DFT results

Mn2Pd5Sn intermetallic (space group Pbam, No. 55) by r²SCAN+rVV10 → formation energy from the elements -0.5 eV/atom
B3 magnesium monosulfide by HSEsol → formation energy from the elements -1.6 eV/atom; vs experiment: MgS (niningerite, Fm-3m): formation enthalpy -348 kJ/mol (298.15 K)
InTeSe (space group P21/c) by r²SCAN+rVV10 → formation energy from the elements -0.4 eV/atom
bismuth metaphosphate (space group C2221, No. 20) by DFT-r2SCAN → formation energy from the elements -2.2 eV/atom
SnV4C2Sb (space group P-6m2, No. 187) by DFT-r2SCAN → formation energy from the elements -0.4 eV/atom
yttrium nickel telluride Y6Ni2Te (space group Immm, No. 71) by DFT-r2SCAN → formation energy from the elements -0.4 eV/atom
barium iron ruthenium oxide Ba3FeRu2O9 (space group P63/mmc, No. 194) by r²SCAN+U → formation energy from the elements -2.2 eV/atom
SrGe0.5Mo0.5O3 (space group P4/mmm, No. 123), random substitutional alloy by r²SCAN+U → formation energy from the elements -2.6 eV/atom
BaIr2In3 intermetallic (space group P6/mmm, No. 191) by r²SCAN+rVV10 → formation energy from the elements -0.3 eV/atom
La2RhAg2 intermetallic (space group C2/m, No. 12) by DFT-r2SCAN → formation energy from the elements -0.4 eV/atom
holmium copper sulfide HoCuS2 (space group Pnma, No. 62) by DFT-r2SCAN → formation energy from the elements -1.6 eV/atom
SnGaAsO6 (space group P-31c, No. 163) by DFT-r2SCAN → formation energy from the elements -1.7 eV/atom
potassium barium plutonium oxide KBa2PuO6 (space group P21/c, No. 14) by DFT-r2SCAN → formation energy from the elements -2.8 eV/atom
rubidium silver chloride RbAgCl2 (space group Cmcm, No. 63) by r²SCAN+rVV10 → formation energy from the elements -1.5 eV/atom
hafnium cobalt ruthenium carbide HfCoRu2C (space group P4/mmm, No. 123) by DFT-r2SCAN → formation energy from the elements -0.3 eV/atom
barium plutonium oxide Ba5Pu2O12 (space group P-1, No. 2) by DFT-r2SCAN → formation energy from the elements -2.8 eV/atom